Calculated properties

Crystal  Space group  Theory  Result
MgAl2Nb6C3  Cm  PET-OMAD-S (machine-learned potential)  unit cell volume (24 atoms) 352.8 Å³
CsCl-type AgLa  Pm-3m  optB88-vdW  unit cell volume (Z = 1) 54.68 Å³
Sr11CaGdBi11Cu12S36  Pm  r²SCAN  unit cell volume 1626 Å³; number of formula units Z 1
Mg2Hg2ZnS5 (magnesium mercury zinc sulfide)  R3m  r²SCAN  unit cell volume (hexagonal axes) 700.3 Å³; number of atoms in the cell 30
Hf6C5 (hafnium carbide)  C2/m  SevenNet-0 (machine-learned potential)  unit cell volume 303.0 Å³; number of formula units Z 2
wolfram  Pm-3n  GGA-PBEsol  unit cell volume (8 atoms) 127.7 Å³
hexagonal WC  P-6m2  SevenNet-0 (machine-learned potential)  unit cell volume (Z = 1) 21.15 Å³
Sc-Ti-Ni-Al compound ScTiNi4Al2  P-6m2  GGA-PBEsol  unit cell volume (8 atoms) 108.3 Å³